When a dilute Sn solute in LaRu2As2 in I4/mmm is calculated with DFT (r2SCAN) (remark: it replaces As), the heat of solution at saturation is 0.66 eV and the change of volume is 5.4 Å³ per solute atom.